Computed values

Compound & Symmetry & Method & Electron mass (at 13° from the normal to the ab plane) [m_e] & Electron mass (at 13° from [1−10]) [m_e] & Electron mass (at 6° from [110]) [m_e] \\
\hline
triclinic Bi$_{14}$MoO$_{24}$ & P1, no. 1 & r²SCAN & 0.83 & 1.4 & 3.0 \\